| Compound | Space group | Theory | Spin polarisation of current [%] |
|---|---|---|---|
| Ta2WTe2Se4 | P3m1 | r²SCAN+rVV10 | 3 |
| Sr₂NiO₃Cl | P4/nmm | r²SCAN+U | 100 |
| Fe₃CoPd₁₂ | P4/mmm | r²SCAN | 62 |
| PbV₆O₁₁ | C2/m | r²SCAN+U | 100 |
| NaNi(CO₃)₂ | R-3 | r²SCAN+U | 100 |
| Cs2Cu3ZnF12 | R-3m | r²SCAN | -64 |
| Co3TeO8 | R-3m | r²SCAN+U+rVV10 | -100 |
| Pb2U3Se8 | C2/m | r²SCAN+rVV10 | 100 |
| NaYbP₂S₆ | P-1 | r²SCAN+rVV10 | 60 |